Computed values

* PrHAt2 (space group R3m): HSE06 (remark: 4f levels left out) theoretical minimum vertical gap between the valence and conduction bands 3.45 eV, theoretical E_g (with SOC) 2.57 eV, theoretical lowest direct energy gap with spin–orbit effects 2.80 eV
* Mg2CoCr3S8 (space group R-3m, no. 166): HSE06 theoretical minimum vertical gap between the valence and conduction bands 2.26 eV
* AgAlGeSe4 (space group I-4, no. 82): HSE06 theoretical minimum vertical gap between the valence and conduction bands 2.51 eV, theoretical E_g (with SOC) 2.45 eV; vs observed: AgAlGeSe4 (phase not stated): band gap 2.02 eV
* Na2PbNiCl6 (space group R3, no. 146): HSE06 theoretical minimum vertical gap between the valence and conduction bands 3.78 eV, theoretical E_g (with SOC) 3.68 eV
* RbAu3Se2 (space group P-3m1, no. 164): HSE06 theoretical minimum vertical gap between the valence and conduction bands 2.55 eV, theoretical E_g (with SOC) 1.72 eV, theoretical lowest direct energy gap with spin–orbit effects 2.28 eV
* α-K2TaF7: HSE06 theoretical minimum vertical gap between the valence and conduction bands 7.96 eV, theoretical E_g (with SOC) 7.89 eV, theoretical lowest direct energy gap with spin–orbit effects 7.89 eV
* Rb2Li4BiSb (space group Pmm2): HSE06 theoretical minimum vertical gap between the valence and conduction bands 1.07 eV, theoretical E_g (with SOC) 0.86 eV, theoretical lowest direct energy gap with spin–orbit effects 0.86 eV
* Ca5(BO3)3F (space group Cm, no. 8), on the r2SCAN structure: r2SCAN0 theoretical minimum vertical gap between the valence and conduction bands 7.10 eV
* PdGaGeIrTe2 (space group P2_1/c, no. 14): HSE06 theoretical minimum vertical gap between the valence and conduction bands 0.78 eV
* BaCa2PtO5 (space group Immm, no. 71): HSE06 theoretical minimum vertical gap between the valence and conduction bands 2.39 eV, theoretical E_g (with SOC) 1.59 eV, theoretical lowest direct energy gap with spin–orbit effects 2.43 eV
* AuAsO4 (space group C2/c, no. 15): HSE06 theoretical minimum vertical gap between the valence and conduction bands 3.84 eV
* Sr2GeO4 (space group P2_1/m, no. 11): r2SCAN theoretical minimum vertical gap between the valence and conduction bands 4.39 eV
* RbMnAuCl6 (space group C2, no. 5): HSE06 theoretical minimum vertical gap between the valence and conduction bands 2.07 eV, theoretical E_g (with SOC) 2.06 eV
* Li6GeBr8 (space group Fm-3m, no. 225): HSE06 theoretical minimum vertical gap between the valence and conduction bands 4.21 eV, theoretical E_g (with SOC) 3.92 eV
* Sb2TeSe2 (space group R3m): HSE06 theoretical minimum vertical gap between the valence and conduction bands 0.78 eV
* Ca2ScAlS5 (space group Cmc2_1, no. 36): HSE06 theoretical minimum vertical gap between the valence and conduction bands 2.99 eV, theoretical E_g (with SOC) 2.85 eV